At the DFT-PBEsol level, intermetallic BaCa2Pb (Cmcm) shows a conventional cell volume of 623.9 Å³ and a number of formula units Z of 4.